We ran DFT-PBEsol on manganese(III) fluoride (#15) (spins 90° spiral) and found that its largest atomic spin magnetic moment is 3.589 μB and its E − E(FM start) is 98.15 meV per Mn atom. In the lab, MnF3 (monoclinic, C2/c) shows an ordered moment of 4 μB (for Mn, neutron diffraction).

When GaCuHfGe (#129) is calculated with DFT (r2SCAN), the reflectance at a wavelength of 450 nm is 45 %, the reflectance at a wavelength of 550 nm is 43 %, the reflectance at a wavelength of 633 nm is 54 % and the reflectance at a wavelength of 650 nm is 55 %.

When PaSiBr (#166) is calculated with r2SCAN+rVV10, the net magnetization is 0.36 μB/atom.

We ran DFT (r2SCAN) on Ca2Zn3Al5 (Ibam) and found that its real dielectric function ε_1(633 nm) is 2.4 and its imaginary part of the dielectric constant at a wavelength of 633 nm is 25.